Simulation summary

r²SCAN run on Ni (I4/mmm, no. 139) (remark: elastically unstable) finished: elastic constant (C11) = 185 GPa, elastic constant (C12) = 274 GPa, elastic constant (C13) = 163 GPa, elastic constant (C33) = 369 GPa, elastic constant (C44) = 149 GPa, elastic constant (C66) = 192 GPa